- MnNi5Pt6 (space group Cmmm, orthorhombic): r2SCAN average Mn Bader charge 1.03 e, average Ni Bader charge 0.41 e, average Pt Bader charge -0.51 e
- Cu3GaO6 (space group P2_1/c, monoclinic): r2SCAN volume per atom 9.4 Å³/atom
- PdTiO4 (space group I4_1md, tetragonal), N-for-O substitution (N_O), site 8b at 0 0.31 0.99: r²SCAN with HSE06 band edges unpaired electron number in the q = +1 state 0.00, unpaired electron number in the q = 0 state 1, unpaired electron number in the q = -1 state 0.00
- nickel monoboride deposited on germanium(111): r²SCAN with HSE06 band edges (remark: this method failed its lab check) n-SBH 0.59 eV, p-SBH 0.07 eV
- Sc5PtIn4 (space group P4/mmm): r2SCAN maximum ρλ over the transport axes 19.4 ×10⁻¹⁶ Ω m², spin polarization of the current 1 %
- Sr2CuGe2O7 (space group P-42_1m, tetragonal): r2SCAN shortest Ge–O bond length 1.72 Å, shortest Cu–O bond length 1.92 Å, shortest Sr–O bond length 2.60 Å
- HfZr2Ru3 (space group P4/mmm, tetragonal): r2SCAN shortest Hf–Ru bond length 2.80 Å, shortest Zr–Ru bond length 2.82 Å
- ZnPSeS2 (space group C2/m, monoclinic): r²SCAN+D4 ΔEf -0.48 eV per atom
- ZnAl2B2ON4 (space group P2_1, monoclinic): r2SCAN volume per atom 9.7 Å³/atom
- Ag7AuAl8O16 (space group P-6m2), carriers: electrons: HSE06 HSE06 conduction-band effective mass in the light-mass direction 0.30 mₑ, maximum eigenvalue of the electron effective mass tensor at the HSE06 level 1.36 mₑ, assured conduction-band density of states effective mass at the HSE06 level 0.79 mₑ, Nv*K* (electrons, HSE06) 1.5, assured n-type complexity factor calculated with the HSE06 hybrid functional 1.5, min[E_CB2(k) − E_CB1(k)] for k near the CBM (HSE06) 0.77 eV
- Ba2Sc2Sn2O (space group I4/mmm, tetragonal): r2SCAN ΔEf -1.49 eV per atom
- YScIn2N4 (space group C2/m, monoclinic), +1.2% biaxial strain in the (001) plane: PBEsol lowest optical phonon frequency at Γ (imaginary shown as negative) 106.1 cm-1, orientationally averaged electronic relative permittivity εr,∞ 9.159, direction-averaged n(0) 3.026
- Zr2NiAsP (space group P6_3/mmc, hexagonal), neutral antisite Ni on the Zr sublattice (Ni_Zr), 30-atom cell: PBEsol+DMFT long-time d-shell moment in the paramagnet (maximum over sites) 0.096 μB, largest instantaneous d-electron local moment 0.978 μB
- Ta5Si2.25Ge0.75 (space group I4/mcm), random alloy: r2SCAN volume per atom 16.0 Å³/atom
- Zr3Al3C5 (space group P6_3/mmc, hexagonal): r2SCAN Δa/a (%) per 1% ΔV/V 0.31, percent expansion of the c axis for 1% volume expansion 0.38
- NdCo2P2 (space group I4/mmm): r2SCAN plasma energy 4.37 eV, √⟨v_F²⟩ 5.42 ×10⁵ m/s, ρλ 14.5 ×10⁻¹⁶ Ω m², ħω_p,min 3.98 eV, maximum plasma frequency 5.05 eV, resistivity–mean free path product along the best axis 11.2 ×10⁻¹⁶ Ω m²
- Mg2Pd3Zn6 (space group P-1, triclinic): r2SCAN energy width ΔE of the hyperbolic window 0.00 eV, mean imaginary part of the interband dielectric function from 800 to 2500 nm 39
- MoRuSi (space group Pnma): r2SCAN imaginary dielectric function ε2 (interband only) at 0.5 eV 82, imaginary dielectric function ε2 (interband only) at 0.75 eV 57, imaginary dielectric function ε2 (interband only) at 1 eV 48, imaginary dielectric function ε2 (interband only) at 1.25 eV 35, imaginary dielectric function ε2 (interband only) at 1.5 eV 35, imaginary dielectric function ε2 (interband only) at 2 eV 38
- tetragonal hafnium oxide (001)/strontium oxide (100): r²SCAN+rVV10 with HSE06 band edges hole barrier from the film into the substrate -1.54 eV, electron barrier from the substrate into the film -0.0147 eV
- MgInAlSe4 (space group I-4): r²SCAN+rVV10 pressure dependence ∂νi/∂P of the highest-frequency vibration 5.8 cm-1/GPa, mode Grüneisen parameter of the highest-frequency phonon 0.56, γ_min for phonon modes with ω ≥ 50 cm-1 -0.1, elastic bulk modulus 36 GPa
- NH4TlCl3 (space group P1, triclinic): r²SCAN+rVV10 average Bader volume per Tl atom 25.1 Å3, average Bader volume per N atom 15.6 Å3, average Bader volume per H atom 3.0 Å3, average Bader volume per Cl atom 32.1 Å3
- Zn0.867Mg0.133O (space group P6_3mc, hexagonal), statistically disordered mixed crystal: r2SCAN volume per atom 11.8 Å³/atom
- TiTcPdAl (space group F-43m, cubic): vdW-DF2 computed bandgap 0.00 eV
- TiCoRuGa (space group F-43m, cubic): r2SCAN volume per atom 13.0 Å³/atom